| Formula | Space group | Functional | Remark | Result |
|---|---|---|---|---|
| BaMg2La | Fm-3m | PBEsol | - | unit cell volume (Z = 4) 542.9 Å³; volume per atom 33.93 Å³ |
| rhombohedral CaSnO<sub>3</sub> | R-3, No. 148 | LDA | - | cell volume (hexagonal axes, 30 atoms) 388.8 Å³ |
| TiNiSi-type MnCoSi | - | r2SCAN | - | volume of the unit cell (Z = 4) 144.0 Å³ |
| Lu2Ru3Pt | R-3m | BEEF-vdW | - | volume of the unit cell (hexagonal axes, Z = 3) 320.4 Å³ |
| orthorhombic Sr<sub>4</sub>SeTe<sub>3</sub> | Cmmm, No. 65 | r2SCAN | - | cell volume V (16 atoms) 576.9 Å³ |
| orthorhombic CuRe<sub>2</sub>Co<sub>3</sub>Si<sub>3</sub> | Amm2, No. 38 | MACE-MPA-0 (machine-learned potential) | doubtful: it relaxed to a cell whose proportions differ from the given one's by over 8% | cell volume V 214.9 Å³; number of atoms in the cell 18; volume per atom 11.94 Å³ |
| monoclinic PtNiCu<sub>3</sub>Al<sub>5</sub> | Cm, No. 8 | PET-OMat-S (machine-learned potential) | - | conventional cell volume (Z = 2) 283.2 Å³; volume per atom 14.16 Å³ |
| tetragonal Ba<sub>12</sub>AlZn<sub>2</sub> | I4/m, No. 87 | HSE06 | - | conventional cell volume (Z = 2) 1583 Å³ |
| tetragonal Ca<sub>2</sub>HfTiO<sub>6</sub> | P4/mcc, No. 124 | PBEsol | - | conventional cell volume 238.8 Å³; number of formula units Z 2; volume per atom 11.94 Å³ |
| g-C3N4 | P-6m2 | r2SCAN+rVV10 | - | conventional cell volume (14 atoms) 121.4 Å³ |
| Rb2FeCl6 | Fm-3m | r2SCAN+U+rVV10 | - | volume of the conventional unit cell 924.1 Å³; number of formula units Z 4; volume per atom 25.67 Å³ |
| monoclinic MnV<sub>3</sub>(OH)<sub>12</sub> | Pc, No. 7 | r2SCAN+U+rVV10 | - | unit cell volume (56 atoms) 460.9 Å³ |
| cubic SrSnO<sub>3</sub> | - | RPBE | - | unit cell volume 72.56 Å³; number of formula units Z 1 |
| tetragonal Al<sub>4</sub>PN<sub>2</sub>Sb | P-4m2, No. 115 | r2SCAN | - | unit cell volume (Z = 1) 128.8 Å³ |
| orthorhombic Ti<sub>6</sub>MoAl<sub>5</sub> | Cmmm, No. 65 | r2SCAN+rVV10+SOC | - | cell volume (Z = 2) 380.2 Å³ |
| rhombohedral Fe<sub>2</sub>Se<sub>3</sub> | R-3, No. 148 | PBEsol | - | unit cell volume (hexagonal axes) 481.6 Å³; number of formula units Z 6 |